Formula & Space group & Case & Theory & Remark & Result & experiment \\
\hline
Al$_{4}$Co$_{3}$Fe & Im-3m, No. 229 & - & r2SCAN & - & volume 11.3 Å³ per atom & - \\
chalcopyrite CaGeN$_{2}$ (001) with a Ruddlesden-Popper Ca$_{3}$Ti$_{2}$O$_{7}$ (100) overlayer & - & - & r²SCAN+rVV10 & - & work of separation 2.13 J/m²; shortest distance across 1.90 Å; interface dipole -1.54 eV & - \\
C40 Si$_{2}$V(10-11) slab & - & a half layer of Si termination above Si & r2SCAN & - & work function 4.72 eV & Si2V (P6222): work function 3.2 eV (298 K) \\
TiCu2 & P6/mmm & - & PBEsol & - & volume 12.8 Å³ per atom & - \\
Sc6Si2SeS3 & C2/m & - & r2SCAN & - & bulk modulus 90 GPa & - \\
CeFe3(BO3)4 & R32, #155 & - & r²SCAN+U & - & mean electron mass 40.00 electron masses & - \\
Ca$_{3}$Ni$_{4}$Zn$_{2}$ & C2/m, No. 12 & - & r2SCAN & - & volume 18.3 Å³ per atom & - \\
CuGa$_{3}$P$_{2}$Se$_{2}$ & P-4m2, No. 115 & - & PBEsol, with the gap widened to HSE06's & - & electronic permittivity with the gap widened to HSE06's 8.6; static permittivity with the gap widened to HSE06's 10.7 & - \\
Ag$_{2}$AlCa & R-3m, No. 166 & - & r2SCAN & - & plasma frequency 6.27 eV; rms Fermi velocity 9.30 ×10⁵ m/s; resistivity times mean free path 12.4 ×10⁻¹⁶ Ω m²; lowest plasma frequency 4.85 eV; highest plasma frequency 6.87 eV; resistivity times mean free path along best axis 10.8 ×10⁻¹⁶ Ω m² & - \\
Mo0.25W0.75Se2 on WSTe & - & - & r²SCAN+rVV10 with HSE06 band edges & - & electron barrier from the lower sheet into the upper -0.560 eV & - \\
RbInBiH & R3m & - & r²SCAN+rVV10 shifted to the HSE06 gap & - & calculated onset above band gap 0.02 eV; direct absorption at 589 nm 12 per μm; efficiency of an ideal solar cell 0.5 μm thick by direct absorption 13.0 % & - \\
CaTi3VSiN3 & Cmcm & - & r2SCAN & - & shear modulus 85 GPa; Young's modulus 207 GPa & - \\
AsMoNaS & R3m, No. 160 & - & r²SCAN+rVV10 & - & energy of formation -0.77 eV per atom & - \\
BiInS$_{3}$ & Pnma, No. 62 & - & r²SCAN+rVV10 shifted to the HSE06 gap & - & refractive index at 589 nm (along a) 3.18; refractive index at 589 nm (along b) 3.31; refractive index at 589 nm (along c) 3.43 & - \\
Br$_{10}$OTa$_{2}$Te$_{4}$ & P-1, No. 2 & - & r²SCAN+rVV10 & - & quadrupole coupling size (O) 0.892 MHz; highest NQR line (O) 0.254 MHz & - \\
C$_{36}$H$_{20}$N$_{10}$O$_{10}$Pb$_{2}$ & P-1, No. 2 & - & r²SCAN+rVV10 & - & hole mass (at 3° from a) 4.6 m_e; hole mass (at 4° from b) 16 m_e & - \\
beta-N$_{4}$Si$_{3}$ & - & Hf substituting for Si & HSE06 & some electrons of Hf_Si(-2) may be the host's own & transition level above valence band (-1/-2) 5.06 eV; transition level below conduction band (-1/-2) 0.72 eV & - \\
AsCsMn & P4/nmm, No. 129 & Al substituting for Mn, 1 in 8 & PBEsol+DMFT & - & largest lasting moment of a d shell in the paramagnet 3.594 μB; largest instantaneous moment of a d shell 3.738 μB & - \\
perovskite BiO$_{3}$Sr & - & - & Meep, on r²SCAN with the gap of HSE06 & - & wire-grid extinction ratio at 193 nm 26.8 dB; wire-grid transmittance at 193 nm 31 % & - \\
brownmillerite Ba$_{2}$In$_{2}$O$_{5}$ & - & - & r2SCAN & - & largest Pockels coefficient 2.57 pm/V; largest n3r 21.5 pm/V; largest n3r over the permittivity along the field 1.28 pm/V & - \\
SrNiGe2 & R-3m & - & r2SCAN & - & resistivity times mean free path, ρλ (in the basal plane) 14.38 10⁻¹⁶ Ω m²; resistivity times mean free path, ρλ (along c) 30.37 10⁻¹⁶ Ω m² & - \\
Ba$_{2}$PdSr$_{8}$ & P-1, No. 2 & - & r2SCAN & - & cohesive energy 2.19 eV/atom; density 3.02 g/cm³ & - \\
Cs4Pa3O10 & I4/mmm & at 600 K & r2SCAN & - & cubic forces at classical thermal displacements percent of harmonic 29; four phonon percent of heat carrying phonons scattering 13; tunnelling percent of conductivity 20 & - \\
ScZrGa4 & Imm2 & - & r2SCAN & - & elastic constant (C44) 74.1 GPa; elastic constant (C55) 54.6 GPa; elastic constant (C66) 89.5 GPa & - \\
PbCuF4 & C2/m & - & LAK & doubtful: it includes the strain energy of another functional's geometry & energy of formation -2.45 eV per atom & - \\
Au$_{3}$Y$_{2}$Zn$_{9}$ & Cmcm, No. 63 & - & r2SCAN & - & calculated band gap with spin-orbit coupling 0.00 eV & - \\
MgO$_{10}$P$_{2}$V$_{2}$ & P2$_{1}$/c, No. 14 & - & r²SCAN+U & - & Neel temperature 5.2 K; mean field temperature 15 K; Curie Weiss temperature -6.5 K; magnon bandwidth 8.5 meV; fastest magnon speed 1.9 km/s; slowest magnon speed 1.0 km/s & - \\
Ba3CeMn2O9 & P-3m1 & - & HSE06 & - & sizes of the largest moments within atomic spheres (Mn) 2.65 μB & - \\
Ag$_{2}$O$_{3}$ & Fdd2, No. 43 & - & HSE06 & without LO-TO splitting & top optical phonon 604 cm⁻¹ & - \\
BMo$_{3}$ & Cmcm, No. 63 & - & r2SCAN & - & bulk modulus 287 GPa & - \\
Hf3S3Se2Te & P3m1 & +2.25% biaxial strain in the (0001) plane, other dimensions held & HISS & - & calculated smallest direct gap 1.033 eV & - \\
CrTaSe4 & P2/m & - & r²SCAN+rVV10 & - & states at Fermi level with spin-orbit coupling 0.14 per eV per atom & - \\